Formula & Symmetry & Functional & Result \\
\hline
Hf₂As & I4/mmm & r²SCAN & cell volume V 227.5 Å³; number of atoms in the cell 12; volume per atom 18.96 Å³ \\
Ta₂Nb₃Mn & R3̄m & SG4 & cell volume V (hexagonal axes) 303.5 Å³; number of formula units Z 3 \\
In₂B₃N₅ & Imm2 & PET-OMAD-S (machine-learned potential) & cell volume V (20 atoms) 177.9 Å³ \\
LiFeAlSi & F4̄3m & r²SCAN & cell volume V (Z = 4) 190.7 Å³ \\